{"formula": "orthorhombic Co4MoNbNi2", "sg": "#65", "xc": "r²SCAN", "net magnetic moment [μB per atom]": 0.13}
{"formula": "trigonal ordered MoTe1.5Se0.5", "sg": "#156", "xc": "r²SCAN+rVV10", "net magnetic moment [μB per atom]": 0.00}
{"formula": "orthorhombic Ce4N2Se3", "sg": "#62", "xc": "r²SCAN", "net magnetic moment [μB per atom]": 0.44}
{"formula": "hexagonal AlRe3ScZr", "sg": "#186", "xc": "PBEsol", "net magnetic moment [μB per atom]": 0.00}
{"formula": "niningerite (MgS)", "xc": "r²SCAN+rVV10", "net magnetic moment [μB per atom]": 0.00}
{"formula": "tetragonal CoNi2W (1 0 0)", "sg": "#139", "case": "5.2 Å film", "xc": "HSE03", "net magnetic moment [μB per atom]": 0.42}
{"formula": "VGe2", "sg": "Fddd", "xc": "r²SCAN", "net magnetic moment [μB per atom]": 0.26}
{"formula": "CrAu3", "sg": "Pm-3m", "xc": "LDA+SOC", "net magnetic moment [μB per atom]": 1.12}
{"formula": "monoclinic BrCe2LaO4", "sg": "#10", "xc": "r²SCAN+U", "net magnetic moment [μB per atom]": 0.25}
{"formula": "rhombohedral MgMnRu2", "sg": "#166", "case": "+3% biaxial strain in the (0001) plane", "xc": "PBEsol", "net magnetic moment [μB per atom]": 0.00}
{"formula": "monoclinic Ca2Na3O6Pd", "sg": "#12", "xc": "r²SCAN", "net magnetic moment [μB per atom]": 0.08}
{"formula": "Co4CuAl3", "sg": "Pmmm", "case": "at 1.5 GPa", "xc": "PBEsol", "net magnetic moment [μB per atom]": 0.08}
{"formula": "monoclinic CuO6Sr2W", "sg": "#12", "xc": "r²SCAN", "net magnetic moment [μB per atom]": 0.00}
{"formula": "ZrCo2As2", "sg": "I4/mmm", "xc": "HSE06", "net magnetic moment [μB per atom]": 0.34}
{"formula": "VMn2Ir", "sg": "Fm-3m", "xc": "r²SCAN", "net magnetic moment [μB per atom]": 1.05}
{"formula": "cubic PbPoSr3Te3", "sg": "#221", "xc": "r²SCAN+rVV10", "net magnetic moment [μB per atom]": 0.00}
{"formula": "orthorhombic Ag2Co5Ir", "sg": "#38", "case": "+0.5% uniaxial strain along [001]", "xc": "HSE06", "remark": "doubtful: the run may have ended in a false, metastable or unconverged electronic or spin state", "net magnetic moment [μB per atom]": 1.43}
{"formula": "monoclinic Ag3Br7Pu", "sg": "#8", "xc": "r²SCAN+U", "net magnetic moment [μB per atom]": 0.00}
{"formula": "monoclinic Cl7Na3Pa", "sg": "#8", "xc": "r²SCAN+rVV10", "net magnetic moment [μB per atom]": 0.09}
{"formula": "hexagonal F5Li5MnO", "sg": "#187", "xc": "r²SCAN+U", "net magnetic moment [μB per atom]": 0.00}
{"formula": "rhombohedral B2BaO6Zr", "sg": "#167", "xc": "r²SCAN+rVV10", "net magnetic moment [μB per atom]": 0.00}
{"formula": "tetragonal BiFeO4", "sg": "#88", "case": "at 6 GPa", "xc": "r²SCAN", "net magnetic moment [μB per atom]": 0.51}
{"formula": "tetragonal Co2IrPtTi2Zn2", "sg": "#115", "xc": "r²SCAN", "net magnetic moment [μB per atom]": 0.00}
{"formula": "rhombohedral Li8NpTe6", "sg": "#148", "xc": "r²SCAN+rVV10", "net magnetic moment [μB per atom]": 0.00}
{"formula": "tetragonal CrPd2Pt9", "sg": "#123", "xc": "r²SCAN", "net magnetic moment [μB per atom]": 0.00}
{"formula": "cubic Al4Cr3Mn4Mo4W", "sg": "#215", "xc": "LDA", "net magnetic moment [μB per atom]": 0.38}
{"formula": "CrVO4-type PVO4", "sg": "Cmcm", "case": "spins parallel", "xc": "PBEsol+U", "net magnetic moment [μB per atom]": 0.33}
{"formula": "kesterite BeCu2S4Sn", "xc": "HSE06", "net magnetic moment [μB per atom]": 0.00}
{"formula": "BiFeO3", "sg": "Pna21", "experiment": "BiFeO3 (perovskite): saturation moment per atom = 0.01 μB (in a saturating field, 5 K, weak ferromagnetism of canted antiferromagnet, epitaxial film, SQUID magnetometry)", "xc": "HSE06", "net magnetic moment [μB per atom]": 0.00}
{"formula": "trigonal Cl6CrRbV", "sg": "#163", "xc": "v2-sregTM", "net magnetic moment [μB per atom]": 0.67}
{"formula": "orthorhombic CsIrNbO6", "sg": "#74", "xc": "r²SCAN", "net magnetic moment [μB per atom]": 0.00}
{"formula": "La3Cr2AmV2O12", "sg": "P2", "xc": "r²SCAN+U", "net magnetic moment [μB per atom]": 0.00}